DFT results

## Sc₃PdSi₃ (space group Pnma, #62)
r2SCAN results
remark: the magnetic order is undecided
total magnetic moment: 0.23 μB/formula unit

## Mo3OsPt2 (space group P4/mmm)
r2SCAN results
total magnetic moment: 0.00 μB/formula unit

## CoAl₂B₆ (space group R3̄m, #166)
PBE results
remark: not the ground state
total magnetic moment: 1.8 μB/formula unit

## RuFe₃Ga₄ (space group P4/mmm, #123)
LDA results
remark: another spin order may be lower
total magnetic moment: 2.14 μB/formula unit

## Lu₄Hf₃N₄S₆ (space group Pm, #6)
PBEsol results
total magnetic moment: 0.00 μB/formula unit

## Ba2RuTaO6 (space group P4/mmm)
PBEsol results
remark: another spin order may be lower
total magnetic moment: 0.91 μB/formula unit

## Sr₂₄HfGe₇O₄₀ (space group Imm2, #44)
r2SCANh results
total magnetic moment: 0.00 μB/formula unit

## TaNb₂O₆ (space group Pbcn, #60)
r2SCAN results
remark: the magnetic order is undecided
total magnetic moment: 1.3 μB/formula unit

## Cs4IrS3O (space group P1)
LDA results
remark: not the ground state; doubtful: the smearing may have much effect on the result
total magnetic moment: 2.20 μB/formula unit

## BaTb₂PdO₅ (space group Pnma, #62)
r2SCAN results
remark: 4f moments left out
total magnetic moment: 0.00 μB/formula unit

## TlBCl4 (space group I41/amd)
r2SCAN results
total magnetic moment: 0.00 μB/formula unit

## TlCr₂Br₆ (space group P3̄1m, #162)
r2SCAN+U+rVV10 results
total magnetic moment: 7.00 μB/formula unit

## Rb₃TaS₄ (space group I4̄3m, #217)
PBE results
total magnetic moment: 0.00 μB/formula unit

## Cs₃LaV₂O₈ (space group P2₁/m, #11)
r2SCAN results
total magnetic moment: 0.00 μB/formula unit

## MgIrAs₂Se₆ (space group P2₁/m, #11)
r2SCAN+rVV10 results
total magnetic moment: 0.00 μB/formula unit

## Sr₅(BO₃)₃Cl (space group C222₁, #20)
PBE0 results
total magnetic moment: 0.00 μB/formula unit

## BaCo₂O₃(CO₃) (space group P1, #1)
r2SCAN+U results
total magnetic moment: 0.00 μB/formula unit

## Ac₄Pd₅Bi (space group Immm, #71)
r2SCAN results
total magnetic moment: 0.00 μB/formula unit

## MnB₂ (space group P6₃/mmc, #194)
AM05 results
remark: other calculations of this phase find no net moment
total magnetic moment: 0.65 μB/formula unit

## Mg3Al4Mo(HPO4)4(PO4)4·8H2O (space group P1)
r2SCAN results
remark: the magnetic order is undecided
total magnetic moment: 2.00 μB/formula unit

## Pd4ZnGa2Al (space group P4/mmm)
PBE results
total magnetic moment: 0.00 μB/formula unit

## Ag₂SiO₃ (space group Cmc2₁, #36)
r2SCAN results
total magnetic moment: 0.00 μB/formula unit

## NaMgAgC₄ (space group R3m, #160)
r2SCAN results
total magnetic moment: 0.00 μB/formula unit

## Ba5Pt2Bi (space group I4/mcm)
r2SCAN results
total magnetic moment: 0.00 μB/formula unit

## Sm₂LuAu₃Sb₄ (space group I4̄2d, #122)
r2SCAN results
remark: 4f moments left out
total magnetic moment: 0.00 μB/formula unit

## Sc₄Co₃Cu (space group P4/mmm, #123)
r2SCAN+rVV10 results
total magnetic moment: 1.29 μB/formula unit

## FePt2O6 (space group P-31m)
r2SCAN results
total magnetic moment: 1.00 μB/formula unit

## LaCoGeH (space group P4/nmm, #129)
r2SCAN results
total magnetic moment: 0.00 μB/formula unit

## CeOs₄P₁₂ (space group Im3̄, #204)
revTPSS results
total magnetic moment: 0.00 μB/formula unit

## Hf₃CP (space group Cmcm, #63)
r2SCAN results
total magnetic moment: 0.00 μB/formula unit

## KNa₃Ba₄B₂₄Se₄ (space group C2, #5)
r2SCAN results
total magnetic moment: 0.00 μB/formula unit

## K₅CuSb₂ (space group P6₃/mmc, #194)
r2SCAN results
total magnetic moment: 0.00 μB/formula unit